Calculations on monoclinic C<sub>7</sub>H<sub>7</sub>ClN<sub>2</sub>O<sub>3</sub> [C2/c, #15] with r2SCAN+rVV10 yield a theoretical band-gap energy of 2.12 eV.
Calculations on monoclinic Ag<sub>2</sub>Tl<sub>2</sub>SeS [P2<sub>1</sub>/m, #11] (superlattice with 2/2 periodicity) with M06-2X yield a median energy of optical transitions of 6.764 eV.